First-principles data

## KPu2Cl6 in P-31m
r2SCAN+U results
avg. Bader charge (K): 0.89 e
avg. Bader charge (Pu): 1.84 e
avg. Bader charge (Cl): -0.76 e

## RbSb(AsO4)2 in R-3
HSE06 results
calculated direct band gap: 4.59 eV
calculated Eg (with SOC): 4.41 eV
calculated minimum vertical band gap in the presence of SOC: 4.58 eV

## Ni2C in P63/mmc
LDA results
mean density of states in a window of roughly ±0.4 eV centred on EF: 0.269 states/eV per atom

## FeB in Cmcm, +6.75% shear strain between [100] and [001]
PBEsol results
min. optical phonon freq. at Γ (imag. as negative): 218.2 1/cm